DFT results

According to DFT (PBEsol), ZnMg₃S₃Se (#160) has a mean atomic volume of 23 Å³ per atom.
At the mBEEF level, ScBi (P213) shows a mean atomic volume of 25 Å³ per atom.
At the DFT (r2SCAN) level, BaCuScSe₃ (#63) shows a K_0 of 55 GPa.
At the r2SCAN+rVV10 level, RbTbS₂ (#166) (T = 600 K) shows a phonon frequency below which 50% of the heat is carried of 55 1/cm and a phonon frequency below which 90% of the heat is carried of 106 1/cm.
According to r2SCAN with spin–orbit coupling, electrons in γ-In₂Se₃ has a Seebeck coefficient at 300 K and a carrier concentration of 1e+18 cm⁻³ of -255 μV/K and a Seebeck coefficient at 300 K and a carrier concentration of 1e+19 cm⁻³ of -95 μV/K.
According to DFT (PBEsol), Al₂CO (#122) (under uniaxial strain of -1% in the [100] direction) (remark: without LO-TO splitting) has a highest Γ-point phonon frequency of 806 1/cm.
At the DFT (r2SCAN) level, K₂HoScS₄ (#10) shows a mean atomic volume of 24 Å³ per atom.
According to DFT-LDA, BeMg₃S₄ (#215) has a mean atomic volume of 20 Å³ per atom.